Simulation summary

* monoclinic TlNbCl6 (C2/c): r2SCAN+rVV10 effective mass of electrons 1.70 m_e
* monoclinic C3BrN (P21/m), under 8 GPa pressure: PBEsol+D3 effective mass of electrons 0.64 m_e
* Sc3SBr4Cl3 (P3m1): r2SCAN+rVV10 effective mass of electrons 2.10 m_e
* monoclinic Cu2As2O7 (C2/m): r2SCAN effective mass of electrons 4.90 m_e
* monoclinic Ag2HfAs2O6 (C2/m): r2SCAN effective mass of electrons 0.55 m_e
* RbCoCr2O8 (P-1): r2SCAN+U effective mass of electrons 3.60 m_e
* Na2MnRh2Se6 (C2/m): r2SCAN effective mass of electrons 2.10 m_e
* Pd3Sb2S8 (P-3m1): r2SCAN+D3(BJ) effective mass of electrons 0.41 m_e